First-principles data

Compound, Symmetry, System, Theory, Result
O3-nickel(IV) oxide, -, electrons, HSE06+SOC, Seebeck coefficient α for a doping density of 1e+18/cm³ at 900 K -790 μV K⁻¹; Seebeck coefficient α for a doping density of 1e+19/cm³ at 900 K -591 μV K⁻¹; Seebeck coefficient α for a doping density of 1e+20/cm³ at 900 K -394 μV K⁻¹; Seebeck coefficient α for a doping density of 1e+21/cm³ at 900 K -206 μV K⁻¹
CaRuRhB2, "I-4m2, No. 119", -, r2SCAN meta-GGA, real part of the dielectric function at 633 nm 9.7; imaginary relative permittivity (2nk) at 633 nm 12
AlV3O9, "C2/c, No. 15", -, r2SCAN meta-GGA, hole polaron level above the VBM 1.08 eV; EST(h⁺) 0.43 eV
Zr2ZnGa, P21/m, -, r2SCAN meta-GGA, Ga NQCC (absolute value) 17.5 MHz; highest Ga NQR frequency 8.94 MHz
ScMoCrMn3, P63mc, "double counting: fixed, bands: r2scan, kelvin: 600", "r2SCAN+DMFT at 600 K with a fixed double counting, paramagnetic", "paramagnetic DMFT band gap 0.0 eV; largest long-time local moment (z component, paramagnetic DMFT) 0.84 μB; largest instantaneous local magnetic moment along one axis from DMFT 2.26 μB"
BaGa(BO3)F2, P63/m, holes, r2SCAN+SOC, Seebeck coefficient α for a doping density of 1e+18/cm³ at 600 K 822 μV K⁻¹; Seebeck coefficient α for a doping density of 1e+19/cm³ at 600 K 623 μV K⁻¹; Seebeck coefficient α for a doping density of 1e+20/cm³ at 600 K 425 μV K⁻¹; Seebeck coefficient α for a doping density of 1e+21/cm³ at 600 K 225 μV K⁻¹
Sc5ZrNi6, "Cmmm, No. 65", -, r2SCAN meta-GGA, elastic shear modulus 49.1 GPa; E 130 GPa; lateral contraction ratio ν 0.32; density ρ 5.87 g/cm^3; bulk modulus B 120 GPa; universal elastic anisotropy (AU) 0.00
Ba2CuSe2I2, I4/mmm, -, r2SCAN+rVV10, DOS at EF with SOC 0.17 per eV per atom